Computed values

r²SCAN+rVV10 run on C11H14N2O2 [C2/c] finished: NN C–H separation = 1.09 Å, NN C–N separation = 1.16 Å, NN C–O separation = 1.21 Å, NN C–C separation = 1.45 Å
r²SCAN+rVV10 run on ZrS4Cl6 [P-1] finished: NN S–S separation = 2.03 Å, NN Zr–Cl separation = 2.43 Å
DFT (r2SCAN) run on Al2NbV2 [C2/m] finished: NN V–V separation = 2.57 Å, NN Nb–V separation = 2.63 Å, NN V–Al separation = 2.70 Å
r²SCAN+U+rVV10 run on Cl6CrCuK [C2] finished: NN Cr–Cl separation = 2.31 Å, NN Cu–Cl separation = 2.31 Å, NN K–Cl separation = 3.07 Å
DFT (r2SCAN) run on TaV2WMo5 [Cmc21] finished: NN V–W separation = 2.66 Å, NN V–Mo separation = 2.68 Å, NN Mo–Mo separation = 2.69 Å, NN W–Mo separation = 2.70 Å, NN Ta–V separation = 2.72 Å
DFT (r2SCAN) run on La3Pd3Cu2 [Cmcm] finished: NN Pd–Cu separation = 2.55 Å, NN La–Pd separation = 3.07 Å
DFT (r2SCAN) run on Ag2Pd3Se2 [C2/m] finished: NN Pd–Se separation = 2.51 Å, NN Pd–Ag separation = 2.80 Å
r²SCAN+U run on Cu3NaO12Ru4 [Im-3] finished: NN Cu–O separation = 1.92 Å, NN Ru–O separation = 1.98 Å, NN Na–O separation = 2.64 Å
DFT (r2SCAN) run on Al10Fe2Th [Cmcm] finished: NN Fe–Al separation = 2.53 Å, NN Al–Al separation = 2.58 Å, NN Th–Al separation = 3.13 Å
DFT (r2SCAN) run on BaK3O9Pu2 [Cm] finished: NN Pu–O separation = 1.91 Å, NN Ba–O separation = 2.52 Å, NN K–O separation = 2.73 Å
DFT (r2SCAN) run on LaTa2Fe3 [P4/mmm] finished: NN Ta–Fe separation = 2.57 Å, NN La–La separation = 3.13 Å
DFT (r2SCAN) run on Au6SnSr12 [Im-3] finished: NN Au–Au separation = 2.81 Å, NN Sr–Au separation = 3.08 Å, NN Sr–Sn separation = 3.87 Å